Simulation summary

compound; symmetry; system; functional; remark; result; experimental value
LaNi3Sn2; P-62m; -; r2SCAN; -; "interband ε2 at 0.5 eV 75; interband ε2 at 0.75 eV 51; interband ε2 at 1 eV 36; interband ε2 at 1.25 eV 24; interband ε2 at 1.5 eV 21; interband ε2 at 2 eV 15"; -
KCuO2; Cmcm; temperature: 300; r²SCAN+U; -; "lattice thermal conductivity along the most conductive direction at 300 K (BTE, r2SCAN+U) 13.34 W/m-K; average κL at 300 K without isotope scattering (r2SCAN+U, phonon BTE) 6.31 W/m-K; four-phonon contribution to the total scattering rate of heat-carrying phonons at 300 K (BTE, r2SCAN+U) 15.7 %; mean free path at which the normalized cumulative κph reaches 0.5 at 300 K in r²SCAN+U BTE calculations 8.1 nm; κph,a (300 K, r2SCAN+U BTE) 2.04 W/m-K; κ_lat,b (300 K, BTE, r²SCAN+U) 3.27 W/m-K"; -
Y2MgZrO6; P21/c; -; r2SCAN; -; "mean vibrational wavenumber of the Y sublattice 179 1/cm; mean vibrational wavenumber of the Mg sublattice 327 1/cm; mean vibrational wavenumber of the Zr sublattice 239 1/cm; mean vibrational wavenumber of the O sublattice 413 1/cm"; -
B2TeS2; R-3m; -; r²SCAN+rVV10; -; E_form -0.3 eV/atom; -
Cu3Si; Cmmm; -; r2SCAN; -; "mean Cu Bader volume 11.2 Å3; mean Si Bader volume 13.2 Å3"; -
Ga6AsP5; C222; -; HSE06; -; computed min. direct gap 2.208 eV; -
BaPo; Fm-3m; -; r2SCAN; -; "mass density 6.16 g/cm^3; decomposition energy (negative if stable) -281 meV/atom; cohesive energy per atom 3.99 eV/atom"; density 6.3 g/cm³ (halite type)
CuScSeS; C2/m; at 300 K; r2SCAN; -; "lattice thermal conductivity along the a axis within a single 100 nm grain 1.5 W/m-K; b-axis lattice thermal conductivity of a single 100 nm grain 2.9 W/m-K; c-axis κph within one 100 nm crystallite 1.5 W/m-K"; -
Ti2PdP2; P63/mmc; -; r2SCAN; -; ρλ product along the least favorable axis 34.3 ×10⁻¹⁶ Ω m²; -
FrSF5; Pnma; -; r2SCAN; -; "dNN(S–F) 1.61 Å; dNN(Fr–F) 3.15 Å"; -
CsH2PO2; Pnma; -; r2SCAN; -; computed minimum direct energy gap 5.84 eV; -
YCuOTe; P4/nmm; at 5 GPa; AM05; without LO-TO splitting; highest Γ-point phonon frequency 509 1/cm; -
RhAu2Zn6; C2/m; -; r2SCAN; -; stiffness coefficient c46 6.5 GPa; -
Cu2ZnSnTe3Se; Cm; holes; r²SCAN + spin-orbit coupling; The undoped crystal's own electrons and holes change the coefficient by 10 μV/K or more up to 10²⁰ per cm³ at 300 K, up to 10²⁰ at 600 K and up to 10²⁰ at 900 K, and the second set's often at heavier doping and lower temperature too. Those values, of which some even have their sign reversed, hang on the overlap, and on giving electrons and holes the same relaxation time. r2SCAN can close a real gap. HSE06 gives these bands a gap of 0.27 eV; "300 K Seebeck coefficient when doped to 1e+18 carriers per cubic centimeter 6 μV K⁻¹; 300 K Seebeck coefficient when doped to 1e+19 carriers per cubic centimeter 14 μV K⁻¹; 300 K Seebeck coefficient when doped to 1e+20 carriers per cubic centimeter 54 μV K⁻¹; 300 K Seebeck coefficient when doped to 1e+21 carriers per cubic centimeter 41 μV K⁻¹"; -
alpha-PbO2-type SnO2; Pbcn; -; G0W0 from r²SCAN, before the exciton; -; computed Eg (G0W0, no excitonic correction) 3.70 eV; -
AgBi2PdO6; R3; -; r2SCAN; -; "silver 4d density of states at the Fermi energy per eV per silver atom 0.22; bismuth 6s density of states at the Fermi energy per eV per bismuth atom 0.12; bismuth 6p density of states at the Fermi energy per eV per bismuth atom 0.024; palladium 4d density of states at the Fermi energy per eV per palladium atom 0.19; oxygen 2p density of states at the Fermi energy per eV per oxygen atom 0.20"; -
PbO; I4/m; -; r²SCAN+rVV10; -; "distance to the convex hull 124 meV/atom; cohesive energy per atom 4.12 eV/atom; mass density 8.26 g/cm^3; spin-orbit-corrected formation energy per atom -1.035 eV/atom"; "PbO (litharge, P4/nmm): formation enthalpy -219 kJ/mol (298 K); PbO (phase not stated): cohesive energy 662 kJ/mol (heats of formation), density 9.3 g/cm³"
InS; R-3m; -; r²SCAN+rVV10 and r²SCAN; -; "peak center of the strongest Raman line 144 1/cm; percent area of the most intense Raman band 66; Raman efficiency (strongest line) 4500 ×10⁻⁹ per cm per sr; combined scattering efficiency of all Raman-active modes 6800 ×10⁻⁹ per cm per sr; average high-frequency dielectric constant ε∞ 6.17"; -
TaW2S4Se2; P3m1; +1.5% biaxial strain in the (0001) plane; r²SCAN+D3(BJ); -; "DOS within ~0.2 eV of EF 0.270 states/eV per atom; energy relative to the unstrained structure 7.138 meV/atom; average in-plane stress (tensile positive) 3.855 GPa"; -
RuGe2; C2/m; +1% uniaxial strain along [100], other dimensions held; PBEsol; -; lowest q = 0 optical phonon frequency ν_opt (minus sign if imaginary) 119.0 1/cm; -
KAuO2; Pmmm; at 300 K; r2SCAN; -; "frequency at which the normalised accumulated lattice thermal conductivity for 100 nm crystallites reaches 50% 100 1/cm; frequency at which the normalised accumulated lattice thermal conductivity for 100 nm crystallites reaches 90% 245 1/cm"; -
CaBi3S6; P21/m; -; r²SCAN+rVV10; -; E_form -0.7 eV/atom; -
Rb2K2CdP2; R-3m; -; HSE06; -; computed min. direct gap 1.578 eV; -
Sr2Bi2O5; P21/c; -; r2SCAN; -; CBM effective mass 0.96 m0; -
LiNd2IrO6; P21/c; -; r2SCAN; -; E_form -2.5 eV/atom; -
Zr2Hf4SeS; Amm2; -; mBEEF; -; computed energy gap 0.0 eV; -
ScTa3C4; Cmmm; -; r2SCAN; -; mean atomic volume 11 Å³ per atom; -
K2PbNi(NO2)6; Fm-3; -; r²SCAN+U; -; "G-modulus 16.6 GPa; tensile modulus 43.4 GPa; lateral contraction ratio ν 0.31; mass density 3.49 g/cm^3; bulk modulus B 37.8 GPa; universal anisotropy factor AU 2.2"; -
Sc4AlGe7; I-4m2; -; r2SCAN; -; "color coordinate L* 79; CIE a* -1; CIELAB b* (+ yellow, − blue) 3; C*ab 3"; -
HfTi2N4; Cmcm; conduction electrons; r²SCAN + spin-orbit coupling; The undoped crystal's own electrons and holes change the coefficient by 10 μV/K or more up to 10²⁰ per cm³ at 300 K, up to 10²⁰ at 600 K and up to 10²¹ at 900 K, and the second set's often at heavier doping and lower temperature too. Those values, of which some even have their sign reversed, hang on the overlap, and on giving electrons and holes the same relaxation time. r2SCAN can close a real gap. HSE06 gives these bands no gap; "600 K Seebeck coefficient when doped to 1e+18 carriers per cubic centimeter 2 μV K⁻¹; 600 K Seebeck coefficient when doped to 1e+19 carriers per cubic centimeter 2 μV K⁻¹; 600 K Seebeck coefficient when doped to 1e+20 carriers per cubic centimeter -1 μV K⁻¹; 600 K Seebeck coefficient when doped to 1e+21 carriers per cubic centimeter -34 μV K⁻¹"; -
ZnMoO4; P21/c; -1.5% biaxial strain in the (001) plane; r2SCAN; -; "energy relative to the unstrained structure 0.426 meV/atom; average in-plane stress (tensile positive) -0.180 GPa"; -
YHfZr2; Cmmm; -; PBEsol; without LO-TO splitting; highest Γ-point phonon frequency 172 1/cm; -